First-principles data

Task: estimate the r²SCAN result for painite (CaAl₉ZrO₁₅(BO₃)).
Answer: vibrational free energy (50 K) 92 meV/atom, vibrational free energy (100 K) 91 meV/atom, vibrational free energy (200 K) 87 meV/atom, vibrational free energy (298 K) 78 meV/atom, vibrational free energy (600 K) 18 meV/atom and vibrational free energy (1000 K) -113 meV/atom

Task: estimate the r2SCAN+U result for SrCo(SeO₄)₂ (#148).
Answer: vibrational free energy (50 K) 70 meV/atom, vibrational free energy (100 K) 68 meV/atom, vibrational free energy (200 K) 56 meV/atom, vibrational free energy (298 K) 37 meV/atom, vibrational free energy (600 K) -56 meV/atom and vibrational free energy (1000 K) -233 meV/atom

Q: What does r²SCAN give for ordered Hf₀.₅Zr₀.₅O₂ (#115)?
A: The vibrational free energy (50 K) is 67 meV/atom, the vibrational free energy (100 K) is 66 meV/atom, the vibrational free energy (200 K) is 56 meV/atom, the vibrational free energy (298 K) is 39 meV/atom, the vibrational free energy (600 K) is -48 meV/atom and the vibrational free energy (1000 K) is -218 meV/atom.

Q: What does r²SCAN give for ZrIr₃B₄ (#176)?
A: The vibrational free energy (50 K) is 61 meV/atom, the vibrational free energy (100 K) is 59 meV/atom, the vibrational free energy (200 K) is 47 meV/atom, the vibrational free energy (298 K) is 28 meV/atom, the vibrational free energy (600 K) is -67 meV/atom and the vibrational free energy (1000 K) is -250 meV/atom.